Simulation summary

r2SCAN+rVV10 predicts that monoclinic La6P3TeS2 (space group #12) has a L* of 55, a CIELAB a* of -10, a b* value of -8 and a chroma C* of 13.
r2SCAN gives tetragonal V5Cr4Ru (space group #123) a nearest-neighbour bond length d(V–Cr) of 2.52 Å and a nearest-neighbour bond length d(V–Ru) of 2.59 Å.